DFT results

[r2SCAN+U] Bi2FeAlO6 [R3]: elastic constant (C15) = -6.1 GPa
[r2SCAN+rVV10] La8Sn3Bi3 [C2, No. 5]: elastic constant (C46) = 0.0 GPa